First-principles data

[r2SCAN+rVV10] Sn₀.₅₆Ga₀.₂₄Zn₀.₂O₁.₆₈ glass (remark: a learned potential made the glass): density = 6.150 g/cm³, Young's modulus = 118.359 GPa, mean coordination of the cations = 5.320, mean bond length = 2.018 Å, formation energy = -1.783 eV/atom